Computed values

tetragonal SrH(OH) (P4/nmm, tetragonal) was studied in r2SCAN, harmonic, where its r2SCAN first phonon gap ω_top/ω_bottom (no gap = 1) equals 1.13, its zero-point energy E_ZP from r2SCAN phonons equals 133.4 meV per atom and its r2SCAN vibrational entropy at 298 K equals 69.2 J/(mol K). Within r2SCAN, harmonic, hexagonal YPt2Zn3 (P6/mmm, hexagonal) is found to have a r2SCAN first phonon gap ω_top/ω_bottom (no gap = 1) of 1.06, a zero-point energy E_ZP from r2SCAN phonons of 24.4 meV per atom and a r2SCAN vibrational entropy at 298 K of 234.6 J/(mol K). Ba2Ta2O7 (Cmcm) was studied in r2SCAN, harmonic, where its r2SCAN first phonon gap ω_top/ω_bottom (no gap = 1) equals 1.04, its zero-point energy E_ZP from r2SCAN phonons equals 59.3 meV per atom and its r2SCAN vibrational entropy at 298 K equals 258 J/(mol K). Within r2SCAN, harmonic, ThAg2 (P6/mmm) is found to have a r2SCAN first phonon gap ω_top/ω_bottom (no gap = 1) of 1, a zero-point energy E_ZP from r2SCAN phonons of 17.5 meV per atom and a r2SCAN vibrational entropy at 298 K of 140.4 J/(mol K). cubic Ba2ZrTaO6 (Fm-3m, cubic) was studied in r2SCAN, harmonic, where its r2SCAN first phonon gap ω_top/ω_bottom (no gap = 1) equals 1.13, its zero-point energy E_ZP from r2SCAN phonons equals 54.4 meV per atom and its r2SCAN vibrational entropy at 298 K equals 237 J/(mol K). Within r2SCAN, harmonic, CuHg2BSe4 (I-4) is found to have a r2SCAN first phonon gap ω_top/ω_bottom (no gap = 1) of 1.06, a zero-point energy E_ZP from r2SCAN phonons of 32.2 meV per atom and a r2SCAN vibrational entropy at 298 K of 314.4 J/(mol K). Within r2SCAN+rVV10, harmonic, Sc2BiO (P4/nmm) is found to have a r2SCAN first phonon gap ω_top/ω_bottom (no gap = 1) of 1.03, a zero-point energy E_ZP from r2SCAN phonons of 41.0 meV per atom and a r2SCAN vibrational entropy at 298 K of 119.2 J/(mol K). CuAlGeSiP4 (I-4) was studied in r2SCAN, harmonic, where its r2SCAN first phonon gap ω_top/ω_bottom (no gap = 1) equals 1.08, its zero-point energy E_ZP from r2SCAN phonons equals 53.1 meV per atom and its r2SCAN vibrational entropy at 298 K equals 180.8 J/(mol K). tetragonal Bi2OS2 (P4/nmm, tetragonal) was studied in r2SCAN+rVV10, harmonic, where its r2SCAN first phonon gap ω_top/ω_bottom (no gap = 1) equals 1, its zero-point energy E_ZP from r2SCAN phonons equals 33.7 meV per atom and its r2SCAN vibrational entropy at 298 K equals 176.5 J/(mol K). Within r2SCAN, harmonic, cubic rubidium fluoride (RbF) (Pm-3m, cubic) is found to have a r2SCAN first phonon gap ω_top/ω_bottom (no gap = 1) of 1, a zero-point energy E_ZP from r2SCAN phonons of 24.0 meV per atom and a r2SCAN vibrational entropy at 298 K of 80.2 J/(mol K). Measurements on RbF (Fm-3m) find a standard entropy of 18 cal/(mol K) (298 K). Within r2SCAN, harmonic, tetragonal LiTiO2 (I41/amd, tetragonal) is found to have a r2SCAN first phonon gap ω_top/ω_bottom (no gap = 1) of 1.07, a zero-point energy E_ZP from r2SCAN phonons of 72.0 meV per atom, a r2SCAN vibrational entropy at 298 K of 58.4 J/(mol K) and a harmonic vibrational heat capacity per unit volume at 298 K calculated with r2SCAN of 3.58 MJ/(m³·K). Within r2SCAN, harmonic, ScCu4Al (Cmmm) (element: Sc) is found to have a r2SCAN first phonon gap ω_top/ω_bottom (no gap = 1) of 1.03, a zero-point energy E_ZP from r2SCAN phonons of 34.1 meV per atom, a r2SCAN vibrational entropy at 298 K of 189.6 J/(mol K), a centroid of the Sc-projected phonon DOS calculated with r2SCAN of 155 cm⁻¹, a r²SCAN average force constant of scandium of 70 N/m and a square root of the one-axis MSD of scandium atoms at 0 K calculated with the r²SCAN functional of 0.0524 Å.